First-principles data

Q: What does r2SCAN+rVV10 give for Li2IrCl6 (lithium hexachloroiridate(IV)) (R-3)?
A: The total spin moment per formula unit is 1.00 μB.

Task: estimate the GGA-PBEsol result for Eu2Ca4Sn3Pb5 (C2) (remark: another spin order may be lower).
Answer: total magnetic moment 13.83 μB/formula unit

Q: What does GGA-PBEsol give for Tb2MgCu6Al9 (P6/mmm) (remark: 4f moments left out)?
A: The net magnetic moment is 0.00 μB/formula unit.

Task: estimate the GGA-PBE result for La2(CN2)NCl (Cmmm).
Answer: total magnetic moment 0.00 μB/formula unit

Task: estimate the r2SCAN+rVV10 result for β-molybdenum diboride.
Answer: total spin moment per formula unit 0.00 μB

Q: What does HSE06 hybrid DFT give for Ba3V2O7 (I4/mmm)?
A: The magnetic moment is 0.00 μB/formula unit.

Task: estimate the PBE0 result for rock-salt calcium oxide.
Answer: magnetic moment per formula unit 0.00 μB

Q: What does LDA+U give for Ca2MnO2Cl2 (I4/mmm) (remark: another spin order may be lower)?
A: The magnetic moment per formula unit is 4.98 μB.